Calculated properties

Task: estimate the r2SCAN meta-GGA result for CuSi (Pm-3m).
Answer: conventional cell volume 26.37 Å³, number of formula units Z 1 and volume per atom 13.18 Å³

Task: estimate the r2SCAN meta-GGA result for CsF6MgNp (Imma, #74).
Answer: cell volume (36 atoms) 611.6 Å³